Ti2WIn (P4/mmm, tetragonal) | HISS (remark: without LO-TO splitting) | highest optical phonon frequency at Γ: 314 cm-1
MgAgInTe3 (Cm, monoclinic) | HSE03 (remark: without LO-TO splitting) | highest optical phonon frequency at Γ: 256 cm-1
WC-type ZrTe | r2SCAN (remark: without LO-TO splitting) | highest optical phonon frequency at Γ: 203 cm-1
C6Br4S4 (P21/c) | rVV10 (remark: without LO-TO splitting) | highest optical phonon frequency at Γ: 1541 cm-1
Ir4NiAu (P4/mmm, tetragonal) | HISS (remark: without LO-TO splitting) | highest optical phonon frequency at Γ: 260 cm-1
NbZr2SiC4 (P3m1, trigonal) | MACE-MPA-0 (machine-learned potential) (remark: without LO-TO splitting) | highest optical phonon frequency at Γ: 579 cm-1
ZnNi3B4O10 (P1, triclinic) | r²SCAN+U (remark: without LO-TO splitting) | highest optical phonon frequency at Γ: 1474 cm-1
MgCdCu2 (Fm-3m, cubic) | HSE06 (remark: without LO-TO splitting) | highest optical phonon frequency at Γ: 243 cm-1
Ge2S3 (R-3, rhombohedral) | rVV10 (remark: without LO-TO splitting) | highest optical phonon frequency at Γ: 274 cm-1
K2PdHg2Cl8 (C2/m) | SevenNet-l3i5 (machine-learned potential) (remark: without LO-TO splitting) | highest optical phonon frequency at Γ: 336 cm-1
Y2(CO3)3 (I213, cubic) | r2SCAN (remark: without LO-TO splitting) | highest optical phonon frequency at Γ: 1582 cm-1
In3Al2P3As2 (R3m, rhombohedral), P = 3 GPa | HSE06 (remark: without LO-TO splitting) | highest optical phonon frequency at Γ: 460 cm-1